compound	theory	remark	barrier for electrons from CdTe by HSE06 at the most stable face [eV]
orthoferrite TbFeO₃ (100) surface	band alignment (HSE06, as a correction to r2SCAN+U+rVV10)	about 0.7 eV more on a face of like energy; 4f levels left out	0.93